Simulation summary

D024 Pd₃Ti by DFT-r2SCAN => highest phonon energy ħω_max 30 meV
Cu₄ScSi₂ [P4₂/mnm, #136] by DFT-r2SCAN => highest phonon energy ħω_max 48 meV
SnAuY [P6₃mc, #186] by PBEsol+SOC => highest phonon energy ħω_max 23 meV
TaO [Pm-3m, #221] by PBEsol+SOC => highest phonon energy ħω_max 80 meV
Al8Si [I4/mmm] by DFT-r2SCAN => highest phonon energy ħω_max 44 meV